DFT results

When Co3NiPt4 (space group I4/mmm) is calculated with r2SCAN meta-GGA, the Vzz at the Ni nucleus is 2.62 ×10²¹ V/m², the EFG asymmetry parameter η at the Ni site is 0.00, the modulus of the nickel nuclear quadrupole coupling e²Qq/h is 10.3 MHz and the highest zero-field quadrupole resonance frequency of the Ni nuclei is 5.13 MHz.

We ran r²SCAN+U on Cu2NbV3(PO4)6 (space group P1) and found that its Vzz at the Nb nucleus is 2.58 ×10²¹ V/m², its EFG asymmetry parameter η at the Nb site is 0.16, its modulus of the niobium nuclear quadrupole coupling e²Qq/h is 20.0 MHz and its highest zero-field quadrupole resonance frequency of the Nb nuclei is 3.32 MHz.

We ran r²SCAN+rVV10 on SrLa₂Se₃ (space group #164) and found that its Vzz at the Sr nucleus is -0.39 ×10²¹ V/m², its EFG asymmetry parameter η at the Sr site is 0.00, its modulus of the strontium nuclear quadrupole coupling e²Qq/h is 2.89 MHz, its highest zero-field quadrupole resonance frequency of the Sr nuclei is 0.482 MHz, its Vzz at the La nucleus is 0.22 ×10²¹ V/m² and its EFG asymmetry parameter η at the La site is 0.00.

When HfZrPd (space group #107) is calculated with r2SCAN meta-GGA, the Vzz at the Hf nucleus is 9.15 ×10²¹ V/m², the EFG asymmetry parameter η at the Hf site is 0.00, the modulus of the hafnium nuclear quadrupole coupling e²Qq/h is 746 MHz, the highest zero-field quadrupole resonance frequency of the Hf nuclei is 160 MHz, the Vzz at the Zr nucleus is 2.59 ×10²¹ V/m² and the EFG asymmetry parameter η at the Zr site is 0.00.

We ran r²SCAN+rVV10 on C14H20CaO2 (space group Fdd2) and found that its Vzz at the Ca nucleus is 2.35 ×10²¹ V/m², its EFG asymmetry parameter η at the Ca site is 0.17, its modulus of the calcium nuclear quadrupole coupling e²Qq/h is 2.32 MHz, its highest zero-field quadrupole resonance frequency of the Ca nuclei is 0.496 MHz, its Vzz at the O nucleus is -19.0 ×10²¹ V/m² and its EFG asymmetry parameter η at the O site is 0.83.

We ran r2SCAN meta-GGA on Y2CoIrB2N2 (space group P-4m2) and found that its Vzz at the Y nucleus is -7.04 ×10²¹ V/m², its EFG asymmetry parameter η at the Y site is 0.11, its Vzz at the Co nucleus is 5.31 ×10²¹ V/m², its EFG asymmetry parameter η at the Co site is 0.00, its modulus of the cobalt nuclear quadrupole coupling e²Qq/h is 53.9 MHz and its highest zero-field quadrupole resonance frequency of the Co nuclei is 11.6 MHz.

When K2Co3AcF12 (space group R-3) is calculated with r²SCAN+U, the Vzz at the K nucleus is -0.11 ×10²¹ V/m², the EFG asymmetry parameter η at the K site is 0.00, the modulus of the potassium nuclear quadrupole coupling e²Qq/h is 0.162 MHz, the highest zero-field quadrupole resonance frequency of the K nuclei is 0.081 MHz, the Vzz at the Co nucleus is 9.62 ×10²¹ V/m² and the EFG asymmetry parameter η at the Co site is 0.72.

When Tl₃YSc₂Te₆ (space group #12) is calculated with r²SCAN+rVV10, the Vzz at the Y nucleus is -0.44 ×10²¹ V/m², the EFG asymmetry parameter η at the Y site is 0.39, the Vzz at the Sc nucleus is -0.47 ×10²¹ V/m², the EFG asymmetry parameter η at the Sc site is 0.44, the modulus of the scandium nuclear quadrupole coupling e²Qq/h is 2.48 MHz and the highest zero-field quadrupole resonance frequency of the Sc nuclei is 0.521 MHz.

When Sc3RhB7 (space group Cmcm) is calculated with r2SCAN meta-GGA, the Vzz at the Rh nucleus is 0.43 ×10²¹ V/m² and the EFG asymmetry parameter η at the Rh site is 0.38.

When Rh₂CuAl₃ (space group #65) is calculated with r2SCAN meta-GGA, the Vzz at the Rh nucleus is -2.01 ×10²¹ V/m², the EFG asymmetry parameter η at the Rh site is 0.76, the Vzz at the Cu nucleus is 1.35 ×10²¹ V/m², the EFG asymmetry parameter η at the Cu site is 0.12, the modulus of the copper nuclear quadrupole coupling e²Qq/h is 7.19 MHz and the highest zero-field quadrupole resonance frequency of the Cu nuclei is 3.60 MHz.

When K₂SrOsO₆ (space group #87) is calculated with r2SCAN meta-GGA, the Vzz at the K nucleus is -0.75 ×10²¹ V/m², the EFG asymmetry parameter η at the K site is 0.00, the modulus of the potassium nuclear quadrupole coupling e²Qq/h is 1.10 MHz, the highest zero-field quadrupole resonance frequency of the K nuclei is 0.549 MHz, the Vzz at the Sr nucleus is 0.117 ×10²¹ V/m² and the EFG asymmetry parameter η at the Sr site is 0.00.

We ran r2SCAN meta-GGA on ordered Ba₀.₅Sr₀.₅Sn₂ (space group #10) and found that its Vzz at the Ba nucleus is 3.34 ×10²¹ V/m², its EFG asymmetry parameter η at the Ba site is 0.42, its modulus of the barium nuclear quadrupole coupling e²Qq/h is 19.1 MHz, its highest zero-field quadrupole resonance frequency of the Ba nuclei is 9.81 MHz, its Vzz at the Sr nucleus is 2.28 ×10²¹ V/m² and its EFG asymmetry parameter η at the Sr site is 0.42.

We ran r²SCAN+U on BiMnO4 (space group Cmcm) and found that its Vzz at the Bi nucleus is -16.5 ×10²¹ V/m², its EFG asymmetry parameter η at the Bi site is 0.13, its modulus of the bismuth nuclear quadrupole coupling e²Qq/h is 169 MHz, its highest zero-field quadrupole resonance frequency of the Bi nuclei is 28.1 MHz, its Vzz at the Mn nucleus is -0.82 ×10²¹ V/m² and its EFG asymmetry parameter η at the Mn site is 0.50.

When ZnMnZrS₄ (space group #74) is calculated with r2SCAN meta-GGA, the Vzz at the Zn nucleus is -2.73 ×10²¹ V/m², the EFG asymmetry parameter η at the Zn site is 0.79, the modulus of the zinc nuclear quadrupole coupling e²Qq/h is 8.05 MHz, the highest zero-field quadrupole resonance frequency of the Zn nuclei is 2.20 MHz, the Vzz at the Mn nucleus is 2.33 ×10²¹ V/m² and the EFG asymmetry parameter η at the Mn site is 0.24.

We ran r2SCAN meta-GGA on Sr₃Ag₂O₅ (space group #71) and found that its Vzz at the Ag nucleus is 14.5 ×10²¹ V/m² and its EFG asymmetry parameter η at the Ag site is 0.07.

When Pd₄CuIn₃ (space group #123) is calculated with r2SCAN meta-GGA, the Vzz at the Cu nucleus is 0.92 ×10²¹ V/m², the EFG asymmetry parameter η at the Cu site is 0.00, the modulus of the copper nuclear quadrupole coupling e²Qq/h is 4.89 MHz and the highest zero-field quadrupole resonance frequency of the Cu nuclei is 2.45 MHz.